Calculated properties

With DFT-r2SCAN, we obtain for NbAs (P-6m2) an Im ε_inter at ħω = 0.5 eV of 18, an Im ε_inter at ħω = 0.75 eV of 21, an Im ε_inter at ħω = 1 eV of 21, an Im ε_inter at ħω = 1.25 eV of 22, an Im ε_inter at ħω = 1.5 eV of 28 and an Im ε_inter at ħω = 2 eV of 23.
With DFT-r2SCAN, we obtain for AgAu6GaSr2 (No. 12) an Im ε_inter at ħω = 3 eV of 5.9 and an Im ε_inter at ħω = 5 eV of 4.5.
Calculations on ScZr2Ru4Al (R-3m) with DFT-r2SCAN yield an Im ε_inter at ħω = 0.5 eV of 78, an Im ε_inter at ħω = 0.75 eV of 51, an Im ε_inter at ħω = 1 eV of 31, an Im ε_inter at ħω = 1.25 eV of 21, an Im ε_inter at ħω = 1.5 eV of 14 and an Im ε_inter at ħω = 2 eV of 15.
With DFT-r2SCAN, we obtain for Pt4ScTa (No. 12) an Im ε_inter at ħω = 3 eV of 17 and an Im ε_inter at ħω = 5 eV of 12.
With DFT-r2SCAN, we obtain for HgNi4Np (No. 216) an Im ε_inter at ħω = 3 eV of 15 and an Im ε_inter at ħω = 5 eV of 8.9.
With DFT-r2SCAN, we obtain for Co5Fe4 (No. 139) an Im ε_inter at ħω = 3 eV of 18 and an Im ε_inter at ħω = 5 eV of 5.0.
With DFT-r2SCAN, we obtain for NiPTa4 (No. 124) an Im ε_inter at ħω = 3 eV of 20 and an Im ε_inter at ħω = 5 eV of 12.
Calculations on ordered LaPt2Ge0.5Si1.5 (No. 115) with DFT-r2SCAN yield an Im ε_inter at ħω = 3 eV of 9.8 and an Im ε_inter at ħω = 5 eV of 8.5.